First-principles data

r2SCAN+U+rVV10 run on MnMgBr4 (P2/m, #10) finished: unit cell volume = 160.1 Å³, number of formula units Z = 1, volume per atom = 26.69 Å³
WC run on PdCa2O4 (Cmmm, #65) finished: volume of the unit cell = 198.9 Å³, number of atoms in the cell = 14, volume per atom = 14.21 Å³
GGA-PBE run on cubic boron arsenide (F-43m, #216) finished: cell volume V (8 atoms) = 111.2 Å³
LDA run on CuAg3Se2 (R32, #155) finished: unit cell volume (hexagonal axes) = 351.2 Å³, number of formula units Z = 3
MACE-MPA-0 (machine-learned potential) run on NbAg3S4 (P-43m, #215) finished: unit cell volume = 232.1 Å³, number of formula units Z = 1
AM05 run on In3PAs2 (P3m1, #156) finished: cell volume V = 167.3 Å³, number of formula units Z = 1
r²SCAN run on SrNaP (P-62m, #189) finished: unit cell volume (9 atoms) = 227.5 Å³
r²SCAN run on ZnTi2GeS6 (Imma) finished: unit-cell volume (80 atoms) = 1570 Å³
LDA run on Pb2Sb2O4ICl (Amm2, #38) finished: volume of the conventional unit cell = 387.2 Å³, number of formula units Z = 2, volume per atom = 19.36 Å³
MACE-MPA-0 (machine-learned potential) run on Cu4BaSe3 (Cmcm, #63) finished: unit cell volume (Z = 4) = 662.4 Å³, volume per atom = 20.70 Å³
r2SCAN+U run on NpCs3O2Cl4 (C2/c, #15) finished: cell volume (40 atoms) = 1306 Å³
TM run on LaZr2Ir2 (I4/mmm) finished: conventional cell volume (Z = 2) = 224.8 Å³
LDA run on SnHg3S4 (Pm-3m, #221) finished: unit cell volume = 161.6 Å³, number of formula units Z = 1
PBE+D3(BJ) run on Nb2S3Se (P3m1) finished: volume of the unit cell (6 atoms) = 116.0 Å³
r²SCAN run on silicon diselenide (P2_1/c, #14) finished: volume of the conventional unit cell (Z = 16) = 1461 Å³
GGA-PBE run on CdZnSSe (P3m1) finished: volume of the unit cell = 99.35 Å³, number of formula units Z = 1
r²SCAN run on GaNiMo (P-62m, #189) finished: unit cell volume = 119.9 Å³, number of formula units Z = 3
r²SCAN run on ReZnF6 (R-3, #148) finished: unit cell volume (hexagonal axes, 24 atoms) = 311.3 Å³
GGA-PBEsol run on IrNi2Cu (P4/mmm) finished: unit-cell volume = 46.45 Å³, number of formula units Z = 1
PET-OMat-S (machine-learned potential) run on SnPd2Mn (Fm-3m, #225) finished: unit cell volume (16 atoms) = 264.9 Å³, volume per atom = 16.55 Å³
r²SCAN run on GaCuCo (P4mm, #99) finished: unit cell volume (12 atoms) = 141.0 Å³
r2SCAN+rVV10 run on EuMg5Sb4 (P-3m1) finished: unit-cell volume (Z = 1) = 275.0 Å³, volume per atom = 27.50 Å³
HSE run on CdHgSSe (R3m, #160) finished: cell volume V (hexagonal axes) = 330.1 Å³, number of formula units Z = 3
PET-OMat-S (machine-learned potential) run on CrLaGe2 (Cmcm, #63) finished: cell volume (Z = 4) = 347.2 Å³, volume per atom = 21.70 Å³
r2SCAN+rVV10 run on Ba3GeI2 (Fddd, #70) finished: unit cell volume (Z = 16) = 4165 Å³
GGA-PBEsol run on rock-salt lanthanum monoselenide finished: unit cell volume = 218.0 Å³, number of atoms in the cell = 8, volume per atom = 27.25 Å³
HISS run on D019 MoCo3 (P63/mmc) (remark: doubtful) finished: conventional cell volume = 107.7 Å³, number of atoms in the cell = 8
PET-OMat-S (machine-learned potential) run on CuLaGe2 (R-3m, #166) finished: unit cell volume (hexagonal axes, 12 atoms) = 246.8 Å³
r2SCAN+D4 run on P4OS4 (P21) finished: unit cell volume = 396.0 Å³, number of formula units Z = 2
PET-MAD-S 1.6 (machine-learned potential) run on Ag3Hg2In3Te2Se6 (P1) finished: volume of the conventional unit cell (16 atoms) = 475.0 Å³, volume per atom = 29.68 Å³
GGA-PBE run on B20 cobalt monosilicide (P2_13, #198) finished: unit-cell volume = 86.83 Å³, number of atoms in the cell = 8
GGA-PBE run on EuMg (Pm-3m, #221) finished: unit cell volume (Z = 1) = 63.97 Å³